We ran GGA-PBEsol on Zn₃InAlO₆ (space group R3m) and found that its cell volume V (hexagonal axes, 33 atoms) is 393.0 Å³ and its volume per atom is 11.91 Å³. When Sc₃Al₅O₁₂ (space group Ia3̄d) is calculated with HSE, the cell volume V (Z = 8) is 1586 Å³. We ran r2SCAN+D3(BJ)-ATM on WTiZrSnS₈ (space group P1̄) and found that its cell volume V is 259.7 Å³ and its number of atoms in the cell is 12. We ran GGA-PBE on ScAlO₃ (space group R3c) and found that its cell volume V (hexagonal axes) is 301.5 Å³, its number of formula units Z is 6 and its volume per atom is 10.05 Å³.